Computed values

According to r²SCAN, zinc-blende ZnS [F-43m] (at 600 kelvin) has a 50% thermal conductivity accumulation frequency of 56 cm⁻¹ and a 90% thermal conductivity accumulation frequency of 108 cm⁻¹. According to r²SCAN, cupric oxide [P4_2/mmc] (at 300 kelvin) has a 50% thermal conductivity accumulation frequency of 85 cm⁻¹ and a 90% thermal conductivity accumulation frequency of 186 cm⁻¹.